Calculated properties

PNO2Cl6 (C2/m); rVV10; conventional cell volume 421.6 Å³; number of atoms in the cell 20
NiAs-type AlP (P63/mmc); PBEsol; conventional cell volume 63.79 Å³; number of atoms in the cell 4
rhombohedral ScRbTe2 (R-3m); r2SCAN; conventional cell volume (hexagonal axes, 12 atoms) 411.8 Å³
triclinic Nb5TaLi2O16 (P1); SevenNet-0 (machine-learned potential); conventional cell volume 290.0 Å³; number of atoms in the cell 24; volume per atom 12.08 Å³